Computed values

We ran GW (G0W0 from HSE06) on Ge2Si (P3m1) and found that its calculated band gap is 1.10 eV.
We ran r2SCAN+rVV10 on C2H8CaN8O6 (C2/c) and found that its calculated band gap is 3.65 eV.
We ran r2SCAN+U on V₂Ag₂O₇ (No. 15) and found that its calculated band gap is 0.55 eV.
We ran HSE06 on MgCd2ZnTe4 (I-4) and found that its calculated band gap is 2.14 eV.
When MoZnN₂ (No. 186) is calculated with GW (G0W0 from HSE06), the calculated band gap is 0.59 eV.
We ran HSE06+D3(BJ) on C18H16N4O2 (P-1) (at 4 GPa) and found that its calculated band gap is 2.30 eV.
We ran HSE06 on BiYO₂I₂ (No. 99) and found that its calculated band gap is 2.65 eV.
We ran HSE06 on CdIn2SnO6 (R3) and found that its calculated band gap is 2.67 eV.
We ran DD-r2SCANH on Zn₂Rb₂OSe₂ (No. 12) and found that its calculated band gap is 3.92 eV.
When C₁₀H₄N₄S₂ (No. 14) is calculated with r2SCAN+rVV10, the calculated band gap is 2.17 eV.
We ran r2SCAN on In₆Pt₄La (No. 121) and found that its calculated band gap is 0.00 eV.
We ran HISS on Sn₂OFBr (No. 67) and found that its calculated band gap is 2.81 eV.
When Zn₄MgSTe₄ (No. 119) is calculated with HSEsol, the calculated band gap is 2.08 eV.
When the (110) facet of PbS₂ (lead(IV) sulfide) (No. 205) (t_film = 9.7 Å) is calculated with HSE12, the calculated band gap is 2.22 eV.
We ran r2SCAN on NiFeScP₂ (No. 119) and found that its calculated band gap is 0.00 eV.
When ReTe2Cl12 (P-1) is calculated with r2SCAN+rVV10, the calculated band gap is 1.57 eV.